Computed values

When Ca3LaCu3O6Cl2 (space group I4mm) is calculated with r2SCAN+rVV10, the net magnetic moment is 0.00 μB/formula unit.